Simulation summary

Calculations on rhombohedral Ta2CoIr3 (R-3m) with AM05 yield a cell volume (hexagonal axes, 18 atoms) of 264.7 Å³ and a volume per atom of 14.70 Å³.
Calculations on orthorhombic WMo3 (Cmmm) with DFT-r2SCAN yield a volume of the conventional unit cell of 126.2 Å³ and a number of formula units Z of 2.
Calculations on ScAsS (P4/nmm) with PET-OMat-S (machine-learned potential) yield a volume of the unit cell (6 atoms) of 110.1 Å³.
Calculations on Cu3SbS4 (Fmm2) with DFT-r2SCAN yield a cell volume V of 619.5 Å³ and a number of atoms in the cell of 32.
With DFT-r2SCAN, we obtain for hexagonal MnFeAl (P63/mmc) a unit-cell volume of 80.10 Å³ and a number of atoms in the cell of 6.
Calculations on Pb2P2O7 (C2/m) with DFT-r2SCAN yield a unit-cell volume (Z = 2) of 331.0 Å³.
Calculations on trigonal TiNbSnC (P-3m1) with PET-OMat-S (machine-learned potential) yield a cell volume V (8 atoms) of 124.8 Å³ and a volume per atom of 15.60 Å³.
Calculations on θ-TaN (P-6m2) with DFT-r2SCAN yield a unit cell volume (2 atoms) of 21.54 Å³ and a volume per atom of 10.77 Å³.
Calculations on monoclinic B2SO6 (C2) with r2SCAN+rVV10 yield a cell volume of 161.8 Å³, a number of atoms in the cell of 18 and a volume per atom of 8.990 Å³.
With r2SCAN+D4, we obtain for 3R-NbS2 (R3m) a volume of the unit cell (hexagonal axes) of 179.5 Å³ and a number of formula units Z of 3.
With r2SCAN+U, we obtain for orthorhombic MgTi(PO4)2 (Pmc21) a volume of the unit cell of 276.7 Å³ and a number of atoms in the cell of 24.
Calculations on monoclinic Cs2Ga2O(BO3)2 (P21/c) with DFT-r2SCAN yield a volume of the unit cell of 847.6 Å³, a number of formula units Z of 4 and a volume per atom of 16.30 Å³.
With r2SCAN+rVV10, we obtain for NiNbSe3 (C2/m) a unit cell volume (20 atoms) of 415.2 Å³.
With DFT-r2SCAN, we obtain for rhombohedral LiRhS2 (R-3m) a conventional cell volume (hexagonal axes) of 190.7 Å³, a number of formula units Z of 3 and a volume per atom of 15.89 Å³.
Calculations on orthorhombic Y2AlS (Cmcm) with DFT-r2SCAN yield a volume of the conventional unit cell (16 atoms) of 369.6 Å³ and a volume per atom of 23.10 Å³.
With r2SCAN+rVV10, we obtain for tetragonal SrCa2Zn (P4/mmm) a conventional cell volume of 142.4 Å³, a number of formula units Z of 1 and a volume per atom of 35.59 Å³.
Calculations on hexagonal BiTeCl (P63mc) with optB86b-vdW yield a cell volume of 197.8 Å³ and a number of formula units Z of 2.
With r2SCAN+D3(BJ)-ATM, we obtain for hexagonal WTi3C4 (P-6m2) a unit cell volume of 85.07 Å³, a number of formula units Z of 1 and a volume per atom of 10.63 Å³.
With PET-OMat-S (machine-learned potential), we obtain for AlInP2 (P-4m2) a unit-cell volume of 93.70 Å³ and a number of atoms in the cell of 4.
With DFT-PBEsol, we obtain for rhombohedral SnN3 (R-3m) a unit cell volume (hexagonal axes) of 262.2 Å³ and a number of formula units Z of 6.
Calculations on orthorhombic AgCuHg (Imma) with DFT-PBEsol yield a unit cell volume of 202.0 Å³ and a number of atoms in the cell of 12.
With DFT-PBEsol, we obtain for monoclinic Sc2W2C3 (C2/m) a unit-cell volume (14 atoms) of 176.6 Å³ and a volume per atom of 12.61 Å³.
Calculations on tetragonal Ga6P2As3Sb (P-4m2) with DFT (LDA) yield a unit cell volume (Z = 1) of 266.5 Å³.
With SevenNet-l3i5 (machine-learned potential), we obtain for tetragonal Ni5FeCo4 (P4/mmm) a unit cell volume (10 atoms) of 110.3 Å³.